{"compound": "RbZnP", "space_group": "P-6m2", "method": "DFT (PBEsol)", "E_form [eV atom⁻¹]": -0.4}
{"compound": "CaInI3", "space_group": "Cmcm", "method": "DFT (PBEsol)", "E_form [eV atom⁻¹]": -1.3}
{"compound": "Sn6In5", "space_group": "C2/m", "method": "r2SCAN meta-GGA", "E_form [eV atom⁻¹]": 0.1}
{"compound": "NpZn2RbBr8", "space_group": "R-3", "method": "r2SCAN+rVV10", "E_form [eV atom⁻¹]": -1.4}
{"compound": "TiCdAg2Se2Te2", "space_group": "Fmm2", "method": "DFT (PBEsol)", "E_form [eV atom⁻¹]": -0.4}
{"compound": "Sn3CuAs5", "space_group": "P21/m", "method": "r2SCAN+rVV10", "E_form [eV atom⁻¹]": 0.0}
{"compound": "CuAgLaY", "space_group": "F-43m", "method": "r2SCAN meta-GGA", "E_form [eV atom⁻¹]": -0.2}
{"compound": "MgTlKF4", "space_group": "I4mm", "method": "r2SCAN meta-GGA", "E_form [eV atom⁻¹]": -3.1}
{"compound": "KB21H18", "space_group": "P63/m", "method": "r2SCAN meta-GGA", "E_form [eV atom⁻¹]": -0.2}
{"compound": "Au2PdNi3Ta2", "space_group": "Ibam", "system": "Ibam order with 25% unlike pairs", "method": "HSE06 hybrid DFT", "remark": "doubtful: it includes the strain energy of another functional's geometry", "E_form [eV atom⁻¹]": -0.2}
{"compound": "InGaAl8As8Sb2", "space_group": "Pm", "method": "optPBE-vdW", "E_form [eV atom⁻¹]": -0.4}
{"compound": "SnSi2C3", "space_group": "Imm2", "method": "HSE06 hybrid DFT", "remark": "doubtful: it includes the strain energy of another functional's geometry", "E_form [eV atom⁻¹]": 0.1}
{"compound": "In3HfY2", "space_group": "P4/mmm", "method": "WC", "E_form [eV atom⁻¹]": -0.4}
{"compound": "RhCu2Ac3O9", "space_group": "C2/m", "method": "r2SCAN meta-GGA", "E_form [eV atom⁻¹]": -2.3}
{"compound": "V2ZrCeO6", "space_group": "R3", "method": "r2SCAN+U", "E_form [eV atom⁻¹]": -3.1}
{"compound": "AlMnSi2", "space_group": "Cmcm", "method": "r2SCAN meta-GGA", "E_form [eV atom⁻¹]": 0.0}
{"compound": "SnPt4S6", "space_group": "R-3m", "method": "r2SCAN+rVV10", "E_form [eV atom⁻¹]": -0.4}
{"compound": "AgPAsN", "space_group": "C2", "system": "C2 order with 36% unlike pairs", "method": "DFT-LDA", "remark": "doubtful: it includes the strain energy of another functional's geometry", "E_form [eV atom⁻¹]": 0.0}
{"compound": "CoPtNiSi6", "space_group": "P3m1", "method": "MACE-MPA-0 (machine-learned potential)", "E_form [eV atom⁻¹]": -0.4}
{"compound": "V2CsBr6", "space_group": "C2/m", "method": "r2SCAN+U+rVV10", "E_form [eV atom⁻¹]": -1.3}
{"compound": "AlB2-type TaB2", "space_group": "P6/mmm", "method": "r2SCAN meta-GGA", "E_form [eV atom⁻¹]": -0.7, "measured": "formation enthalpy = -50.2 kcal/mol"}
{"compound": "Ga4Cd3PtSr2", "space_group": "P-4m2", "method": "PET-OMat-S (machine-learned potential)", "E_form [eV atom⁻¹]": -0.4}
{"compound": "NbRu5Si4", "space_group": "P4/mmm", "method": "PET-OMAD-S (machine-learned potential)", "E_form [eV atom⁻¹]": -0.7}
{"compound": "ScIn2S4", "space_group": "Imma", "method": "MACE-MPA-0 (machine-learned potential)", "E_form [eV atom⁻¹]": -1.0}